Within PET-OMAD-S (machine-learned potential), HgCdSe₂ [P3m1, trigonal] is found to have a conventional cell volume of 113.9 Å³ and a number of formula units Z of 1. ordered LaGa₀.₅Al₁.₅ [R3̄m, rhombohedral] was studied in DFT (r2SCAN), where its cell volume (hexagonal axes, 18 atoms) equals 398.7 Å³. Within Stillinger-Weber (force field), Zn2SeTe [P-4m2] is found to have a unit-cell volume of 102.6 Å³, a number of atoms in the cell of 4 and a volume per atom of 25.64 Å³. Bi₂MnTeO₁₄Se₂ [P3̄1c, trigonal] was studied in r2SCAN+rVV10, where its conventional cell volume (Z = 2) equals 555.2 Å³. bismuth indate (BiInO₃) [R3c, rhombohedral] was studied in DFT (LDA), where its cell volume (hexagonal axes, 30 atoms) equals 424.6 Å³. Al₃Pd₂Sc₂ [C2/m, monoclinic] was studied in DFT (r2SCAN), where its unit cell volume equals 244.2 Å³ and its number of formula units Z equals 2. Within DFT (r2SCAN), PtRu3Al4 [P4/mmm] is found to have a unit cell volume (8 atoms) of 107.8 Å³. Within DFT-PBE, SnSiO₄ [I4̄m2, tetragonal] is found to have a unit cell volume of 139.2 Å³ and a number of formula units Z of 2. Within DFT (LDA), Pt5PbGe [P4/mmm] is found to have a cell volume (7 atoms) of 114.6 Å³. Within DFT (r2SCAN), RbBS₃ [P2₁/c, monoclinic] is found to have a cell volume of 478.6 Å³ and a number of atoms in the cell of 20. Within DFT (r2SCAN), alpha-cristobalite silicon dioxide [P4₁2₁2, tetragonal] is found to have a cell volume of 171.4 Å³ and a number of atoms in the cell of 12. B2 MnRh was studied in DFT-PBEsol (remark: not the ground state; doubtful: the cell's symmetry or starting geometry may have kept it from a lower structure), where its unit cell volume (Z = 1) equals 26.58 Å³ and its volume per atom equals 13.29 Å³. niobium(V) oxide (Nb₂O₅) [Pbam, orthorhombic] was studied in DFT (r2SCAN), where its unit-cell volume (14 atoms) equals 239.9 Å³. AlAgPd₄ [C2/m, monoclinic] was studied in DFT (r2SCAN), where its conventional cell volume (Z = 2) equals 181.0 Å³. Within DFT-PBE, AlScInYN₄ [P2/m, monoclinic] is found to have a unit cell volume (8 atoms) of 95.23 Å³. Si2B11O10S7 [P-1] was studied in r2SCAN+rVV10, where its cell volume equals 786.6 Å³ and its number of formula units Z equals 2. Within PET-OMat-S (machine-learned potential), AlIrZr [P6₃/mmc, hexagonal] is found to have a volume of the conventional unit cell (6 atoms) of 105.1 Å³. Within DFT-PBE, hübnerite (manganese(II) tungstate) is found to have a unit cell volume of 139.7 Å³, a number of formula units Z of 2 and a volume per atom of 11.64 Å³. Within PET-OMAD-S+D3(BJ) (machine-learned potential), ZnCd₂Cl₆ [P3̄m1, trigonal] is found to have a volume of the unit cell (9 atoms) of 199.1 Å³. Within DFT-PBEsol, ZnCd₃Mg₂O₆ [P2/m, monoclinic] is found to have a cell volume (Z = 1) of 141.8 Å³. Within DFT (LDA), cubic HgCsCl₃ [Pm3̄m, cubic] is found to have a unit-cell volume (5 atoms) of 142.2 Å³. Within DFT (r2SCAN), CaAlGe2 [P-3m1] is found to have a conventional cell volume of 176.3 Å³ and a number of atoms in the cell of 8. Ir₃V₂ [I4/mmm, tetragonal] was studied in DFT (r2SCAN), where its volume of the conventional unit cell equals 141.3 Å³, its number of atoms in the cell equals 10 and its volume per atom equals 14.13 Å³. CmZnPO [R-3m] was studied in DFT (r2SCAN), where its unit cell volume (hexagonal axes) equals 415.2 Å³ and its number of atoms in the cell equals 24. ZnSiAsP [I2₁2₁2₁, orthorhombic] was studied in DFT (LDA), where its volume of the unit cell (Z = 4) equals 311.5 Å³. LiSmSn2 [Cmcm] was studied in DFT (r2SCAN), where its volume of the unit cell equals 380.3 Å³ and its number of atoms in the cell equals 16. Mo₂W [P3̄m1, trigonal] was studied in DFT (r2SCAN), where its unit cell volume equals 47.39 Å³ and its number of atoms in the cell equals 3. Hg₃MgS₂Se₂ [Fmm2, orthorhombic] was studied in DFT (r2SCAN), where its cell volume equals 861.0 Å³, its number of atoms in the cell equals 32 and its volume per atom equals 26.91 Å³. Al₆Ru₄EuLa [P6/mmm, hexagonal] was studied in MACE-MPA-0 (machine-learned potential), where its cell volume equals 215.6 Å³, its number of atoms in the cell equals 12 and its volume per atom equals 17.97 Å³. Within DFT-PBE, NbTaAl₂O₈ [Cm, monoclinic] is found to have a volume of the unit cell (24 atoms) of 294.2 Å³ and a volume per atom of 12.26 Å³. Within OFR2, β-digallium triselenide [Cc, monoclinic] is found to have a unit-cell volume (Z = 4) of 490.8 Å³. Within SOGGA, InAuMg [F4̄3m, cubic] is found to have a cell volume V of 262.7 Å³ and a number of formula units Z of 4.